Simulation summary

Crystal & Space group & Functional & Lowest optical phonon at Γ (negative if imaginary) by a learned potential [cm⁻¹] & Highest phonon at Γ without the LO shift by a learned potential [cm⁻¹] & Lowest phonon among the waves that double the cell (negative if imaginary) by a learned potential [cm⁻¹] & Most imaginary phonon (negative, or 0 if there is none) by a learned potential [cm⁻¹] & Top of the phonon spectrum by a learned potential [cm⁻¹] & Mean phonon frequency by a learned potential [cm⁻¹] \\
\hline
TiIn2Sn & Pbam & PET-OMat, harmonic, on a structure that the potential relaxed and DFT didn't & 17 & 229 & 9 & 0 & 253 & 119 \\